DFT results

[DFT-r2SCAN] Co3 O8 P2 [P-1, #2]: cell volume = 145.5 Å³, number of formula units Z = 1, volume per atom = 11.19 Å³
[HISS] Mn6NiBi2 [P-62m]: conventional cell volume (9 atoms) = 184.8 Å³, volume per atom = 20.53 Å³
[r2SCAN+U] Cs2 F6 Mo1 [I4/mmm, #139]: unit cell volume (Z = 2) = 379.1 Å³, volume per atom = 21.06 Å³
[DFT-PBE] Ge1 N8 Si5 [Pm, #6]: unit cell volume = 153.2 Å³, number of formula units Z = 1
[DFT-r2SCAN] Mg2 O8 P2 Sr1 [R-3, #148]: volume of the conventional unit cell (hexagonal axes) = 437.0 Å³, number of atoms in the cell = 39
[BEEF-vdW] paramontroseite VO2: unit-cell volume = 132.2 Å³, number of atoms in the cell = 12
[r2SCAN+rVV10] As4 La3 [P2_1/m, #11]: unit cell volume = 388.6 Å³, number of atoms in the cell = 14
[PET-MAD-S 1.6+D3(BJ) (machine-learned potential)] At3 Bi1 [R-3, #148]: cell volume V (hexagonal axes) = 1060 Å³, number of formula units Z = 6
[MS2] Na3LiAl4C4 [P-6m2]: volume of the conventional unit cell = 178.0 Å³, number of formula units Z = 1, volume per atom = 14.83 Å³
[DFT-r2SCAN] B1 CsH: unit cell volume (Z = 4) = 260.2 Å³, volume per atom = 32.53 Å³
[HSEsol] Cs16TlAg8Bi7Br48 [Fm-3m]: cell volume (Z = 4) = 11180 Å³, volume per atom = 34.93 Å³
[DFT (LDA)] O4 Si1 Sn1 [Cmmm, #65]: volume of the unit cell = 116.5 Å³, number of formula units Z = 2
[PET-OMat-S (machine-learned potential)] B1 Cr1 [Cmcm, #63]: unit cell volume = 66.66 Å³, number of atoms in the cell = 8, volume per atom = 8.332 Å³
[MACE-MPA-0 (machine-learned potential)] Hg2 Mn4 Se1 Te5 [Cm, #8]: volume of the unit cell = 796.1 Å³, number of formula units Z = 2, volume per atom = 33.17 Å³
[DFT-PBEsol] Fe1 Hf1 Ni1 Si2 [Cccm, #66]: unit cell volume (Z = 4) = 264.0 Å³
[HSEsol] Ta2AlW6Ti3 [Imm2]: cell volume = 383.6 Å³, number of formula units Z = 2, volume per atom = 15.98 Å³
[DFT-r2SCAN] Ba3Ti2Tc2O11 [Cmm2]: unit cell volume (Z = 2) = 459.4 Å³
[PET-OMAD-S (machine-learned potential)] MnP-type RuP: unit cell volume = 104.9 Å³, number of atoms in the cell = 8
[PET-MAD-S 1.6 (machine-learned potential)] Cs1 F6 Rb1 Sn1 [P3m1, #156]: cell volume V (9 atoms) = 162.4 Å³
[DFT-PBEsol] Al1 Ni2 Si3 Ta1 Ti1 [Pmm2, #25]: unit-cell volume (Z = 1) = 106.6 Å³
[PET-OMAD-S (machine-learned potential)] Cu1 In1 Pb1 Se1 Te3 [P1, #1]: unit cell volume = 213.5 Å³, number of formula units Z = 1
[DFT-PBEsol] Fe1 Ni4 Pd4 [I4/mmm, #139]: unit cell volume (18 atoms) = 225.4 Å³
[DFT-r2SCAN] Mo2 Si6 Ti1 [C222, #21]: unit-cell volume (18 atoms) = 243.1 Å³
[r2SCAN+U+rVV10] Rb2MnBrCl4 [P4/mmm]: unit-cell volume = 250.8 Å³, number of formula units Z = 1